Formula, Symmetry, Theory, Remark, Result
NiO₆SrTaY, F-43m, SevenNet-0 (machine-learned potential), -, conventional cell volume 504.1 Å³; number of atoms in the cell 40
intermetallic Pt₂CuAl, I-4m2, AM05, -, conventional cell volume 110.4 Å³; number of formula units Z 2
niobium titanium tin sulfide (Nb₂TiSnS₈), P-1, vdW-DF2, -, conventional cell volume (Z = 1) 280.1 Å³; volume per atom 23.34 Å³
tungsten chromium oxide (W₃CrO₁₂), P4, PET-OMat-S (machine-learned potential), -, conventional cell volume (Z = 1) 220.4 Å³
lanthanum gold zinc arsenide (LaAuZnAs₂), P3m1, r2SCAN, -, conventional cell volume 114.1 Å³; number of formula units Z 1; volume per atom 22.81 Å³
AgAsO₄Zn, I-4, MACE-MPA-0 (machine-learned potential), -, conventional cell volume 219.4 Å³; number of atoms in the cell 14
CMn2, P-3m1, MS0, -, conventional cell volume (Z = 1) 30.64 Å³
intermetallic Fe₃Ir₂Co₃Ga₂, P4mm, MACE-MPA-0 (machine-learned potential), -, conventional cell volume 127.1 Å³; number of formula units Z 1
cubic CaO₃Ti, -, r2SCAN, -, conventional cell volume 57.52 Å³; number of formula units Z 1; volume per atom 11.50 Å³
In2Ga3AsBi4, R3m, PET-OMat-S+D3(BJ) (machine-learned potential), -, conventional cell volume (hexagonal axes) 982.4 Å³; number of atoms in the cell 30; volume per atom 32.75 Å³
β-N₄Si₃, -, PET-OMat-S (machine-learned potential), -, conventional cell volume 148.6 Å³; number of formula units Z 2; volume per atom 10.62 Å³
Ag₃PSe₄, Pmn2₁, HSE06, doubtful: this method may have relaxed the cell to another structure than the given one, conventional cell volume (Z = 2) 404.0 Å³